the Ca-Pd compound Ca6Pd5 in Immm, #71 was studied in r²SCAN, where its plasma frequency ωp equals 3.44 eV, its rms Fermi velocity ⟨v_F²⟩^(1/2) equals 5.65 ×10⁵ m/s, its resistivity–mean free path product (ρλ) equals 25.2 ×10⁻¹⁶ Ω m², its smallest intraband plasma frequency equals 3.31 eV, its ħω_p (max) equals 3.55 eV and its figure of merit ρλ along the optimal transport axis equals 24.1 ×10⁻¹⁶ Ω m².

Within r²SCAN, MnV3P4O16 in Pm, #6 is found to have a computed E_gap of 0.0 eV.